Computed values

Compound & Space group & Functional & Volume of the conventional unit cell (4 atoms) [Å³] \\
\hline
Re$_2$AgGa & P4/mmm, No. 123 & DFT (PBEsol) & 59.03 \\